Calculated properties

La₂MgNiO₆ [R3̄], V_{O}
functional: r²SCAN with HSE06 band edges
remark: further charges may be stable
E(2+/1+) - E_VBM: 1.04 eV
E_CBM - E(2+/1+): 1.63 eV
E(1+/0) - E_VBM: 2.22 eV
E_CBM - E(1+/0): 0.46 eV

AgCuAl₂Se₄ [I4̄2m], Al_{Cu}
functional: DD-RSH-CAM
remark: further charges may be stable
E(2+/0) - E_VBM: 2.01 eV
E_CBM - E(2+/0): 0.34 eV

Hf₂TiS₆ [C2/m], Hfᵢ
functional: r²SCAN+rVV10 with HSE06 band edges
remark: further charges may be stable
E(1+/0) - E_VBM: 1.30 eV
E_CBM - E(1+/0): 0.00 eV

strontium trisulfide [P4̄2₁m], F_{S}, site 4e at 0.18 0.68 0.47
functional: HSE
E(1+/0) - E_VBM: 0.49 eV
E_CBM - E(1+/0): 2.10 eV
E(0/1−) - E_VBM: 0.87 eV
E_CBM - E(0/1−): 1.71 eV